Simulation summary

DFT-r2SCAN run on tellurium in ruthenium finished: slope of the stacking-fault energy = -44.210 mJ/m² per at.%, stacking-fault energy of the pure metal = 702.062 mJ/m², volume added per dissolved atom = 6.179 Å³